Calculations on Ba2HfSnO6 [Fm-3m, No. 225] with DD-RSH-CAM with spin-orbit coupling yield a calculated band gap of 7.49 eV.
Calculations on NaLi2GaP2 [Pmc21] with r2SCAN yield a high-frequency dielectric constant ε_∞ (r2SCAN) of 8.20.
With AMSET in r2SCAN with spin-orbit coupling, we obtain for SrMg2N2 [P-3m1] a hole mobility at room temperature (AMSET) of 14 cm2/V·s and a thermoelectric power from AMSET for 10¹⁹ holes/cm³ at room temperature of 429 μV/K.
With r2SCAN+rVV10, we obtain for InMo3Te3 [P63/m, No. 176] a cell volume per atom of 25.3 Å^3/atom.